| formula | space group | functional | Reuss-averaged bulk modulus BR at 300 K (ML potential) [GPa] |
|---|---|---|---|
| LiZnScN2 | P3m1 | a learned potential, Reuss's bound at 300 K, on a structure that the potential relaxed and DFT didn't | 155.0 |